Simulation summary

formula	space group	method	result
Y₆Si₂Te₃S	C2/m	r2SCAN+rVV10	elastic constant C44 73.1 GPa; elastic constant C55 40.4 GPa; elastic constant C66 34.9 GPa; elastic constant C15 17.0 GPa; elastic constant C25 -9.9 GPa; elastic constant C35 -9.1 GPa
ZrGe	Pnma	r²SCAN	elastic constant C11 214 GPa; elastic constant C12 104 GPa; elastic constant C13 71.9 GPa; elastic constant C22 210 GPa; elastic constant C23 72.8 GPa; elastic constant C33 269 GPa
ZnYSi	P6₃/mmc	r²SCAN	elastic constant C11 205 GPa; elastic constant C12 48.6 GPa; elastic constant C13 53.9 GPa; elastic constant C33 122 GPa; elastic constant C44 71.3 GPa
Y2Cu2Zn	Immm	r²SCAN	elastic constant C11 113 GPa; elastic constant C12 69.1 GPa; elastic constant C13 69.6 GPa; elastic constant C22 91.6 GPa; elastic constant C23 65.0 GPa; elastic constant C33 104 GPa